Compound  Symmetry  Case  experiment  Method  Result
antifluorite Mg2Sn  Fm-3m  at 0.5 GPa  Mg2Sn (Fm-3m) at ambient pressure: linear thermal expansion coefficient 15 10⁻⁶/K (293 K), Grüneisen parameter 1.27 (high-temperature value, thermal expansion), heat capacity 72.5 J/(mol K) (300 K), standard entropy 24.25 cal/(mol K) (298 K)  PET-OMAD-S (machine-learned potential)  lowest zone-center optical phonon frequency (negative if imaginary) 187.7 cm^-1; α_V/3 (300 K) 16.46 ppm/K; thermodynamic Grüneisen parameter γ_th at 300 K 1.448; molar heat capacity at constant pressure and 300 K 72.36 J/(mol K); entropy S at T = 298.15 K 105.99 J/(mol K)
Li2CdSiS4  I-4  -  -  a learned potential, harmonic, at constant volume, on a structure that the potential relaxed and DFT didn't  lattice specific heat C_v at 298 K (harmonic phonons, ML potential) 168.0 J/(mol K)
GaAl2P2As  I-4m2  -  -  PET-OMAD-S (machine-learned potential)  lowest zone-center optical phonon frequency (negative if imaginary) 87.43 cm^-1; α_V/3 (300 K) 3.636 ppm/K; thermodynamic Grüneisen parameter γ_th at 300 K 0.488; molar heat capacity at constant pressure and 300 K 130.02 J/(mol K); entropy S at T = 298.15 K 154.26 J/(mol K)
ScNbRhH2  P4/nmm  element: H  -  a learned potential, harmonic, at constant volume, on a structure that the potential relaxed and DFT didn't  lattice specific heat C_v at 298 K (harmonic phonons, ML potential) 74.5 J/(mol K)
rubidium cadmium vanadium selenide (RbCdVSe4)  I-4  element: Rb  -  a learned potential, harmonic, at constant volume, on a structure that the potential relaxed and DFT didn't  lattice specific heat C_v at 298 K (harmonic phonons, ML potential) 165.2 J/(mol K)
chalcopyrite zinc silicon arsenide (ZnSiAs2)  -  -  standard entropy 129 J/(mol K) (298 K, integrated from measured Cp, low-temperature calorimetry)  PET-OMAD-S (machine-learned potential)  lowest zone-center optical phonon frequency (negative if imaginary) 78.23 cm^-1; α_V/3 (300 K) 5.409 ppm/K; thermodynamic Grüneisen parameter γ_th at 300 K 0.661; molar heat capacity at constant pressure and 300 K 90.28 J/(mol K); entropy S at T = 298.15 K 120.72 J/(mol K)
half-Heusler TiNiGe  F-43m  -  -  PBEsol  lowest zone-center optical phonon frequency (negative if imaginary) 245.9 cm^-1; relative permittivity ε_r (electronic contribution, averaged over directions) 21.69; α_V/3 (300 K) 7.989 ppm/K; thermodynamic Grüneisen parameter γ_th at 300 K 1.499; molar heat capacity at constant pressure and 300 K 68.31 J/(mol K); entropy S at T = 298.15 K 76.38 J/(mol K)
cesium lutetium sulfide (CsLuS2)  R-3m  -  -  PET-OMAD-S (machine-learned potential)  entropy S at T = 298.15 K 163.52 J/(mol K)
perovskite LiNiH3  -  -  -  a learned potential, harmonic, on a structure that the potential relaxed and DFT didn't  upper edge divided by lower edge of the lowest-frequency gap in the phonon spectrum computed with a machine-learning force field (1 without a gap) 2.19; ZPE (MLIP) 132.1 meV atom⁻¹; harmonic lattice entropy at 298 K from ML force field phonons 60.0 J/(mol K); octahedral tilt frequency ω_tilt (MLIP, negative if imaginary) 237 cm^-1
BaNbO2N  P4/nmm  -  -  a learned potential, harmonic, at constant volume, on a structure that the potential relaxed and DFT didn't  lattice specific heat C_v at 298 K (harmonic phonons, ML potential) 99.5 J/(mol K)
Hf2CN  P4/mmm  -  -  PBEsol  entropy S at T = 298.15 K 81.60 J/(mol K)
NaLi2Co3O6  C2/m  -  -  PET-OMAD-S (machine-learned potential)  α_V/3 (300 K) 8.045 ppm/K; thermodynamic Grüneisen parameter γ_th at 300 K 0.995; molar heat capacity at constant pressure and 300 K 221.6 J/(mol K); entropy S at T = 298.15 K 169.2 J/(mol K)
rock-salt scandium phosphide (ScP)  Fm-3m  -  -  PBEsol  α_V/3 (300 K) 9.291 ppm/K; thermodynamic Grüneisen parameter γ_th at 300 K 1.436; molar heat capacity at constant pressure and 300 K 44.42 J/(mol K); entropy S at T = 298.15 K 45.76 J/(mol K)
magnesium oxide (MgO)  -  -  linear thermal expansion coefficient 13 10⁻⁶/K (periclase), Grüneisen parameter 1.541 (rock salt, 300 K), heat capacity 37.4 J/(mol K), standard entropy 26.95 J/(mol K) (298 K, microcrystal)  PBE  α_V/3 (300 K) 11.61 ppm/K; thermodynamic Grüneisen parameter γ_th at 300 K 1.597; molar heat capacity at constant pressure and 300 K 38.50 J/(mol K); entropy S at T = 298.15 K 28.88 J/(mol K)
L10 titanium aluminide (TiAl)  -  at 6 GPa  TiAl (δ) at ambient pressure: standard entropy 52.3 J/(mol K) (298 K); TiAl (L1_0, P4/mmm) at ambient pressure: linear thermal expansion coefficient 11 10⁻⁶/K  PBEsol  lowest zone-center optical phonon frequency (negative if imaginary) 288.3 cm^-1; α_V/3 (300 K) 7.543 ppm/K; thermodynamic Grüneisen parameter γ_th at 300 K 1.308; molar heat capacity at constant pressure and 300 K 45.24 J/(mol K); entropy S at T = 298.15 K 45.48 J/(mol K)
wurtzite silicon carbide (SiC)  -  -  SiC (6H, P63mc): linear thermal expansion coefficient 4.2 10⁻⁶/K (in the basal plane); SiC (phase not stated): linear thermal expansion coefficient 4.2 10⁻⁶/K (hexagonal), Grüneisen parameter 0.76 (300 K), heat capacity 26.6 J/(mol K) (ceramic, 298 K, direct-sintered, density 3.15 g/cm3); SiC (α, hexagonal, P63mc): linear thermal expansion coefficient 4.8 10⁻⁶/K (single crystal, along c, 293 to 1073 K)  PBEsol  lowest zone-center optical phonon frequency (negative if imaginary) 253.4 cm^-1; α_V/3 (300 K) 2.253 ppm/K; linear thermal expansion coefficient perpendicular to the c axis at 300 K 2.214 ppm/K; c-axis coefficient of thermal expansion (CTE) at 300 K 2.330 ppm/K; thermodynamic Grüneisen parameter γ_th at 300 K 0.689; molar heat capacity at constant pressure and 300 K 27.26 J/(mol K)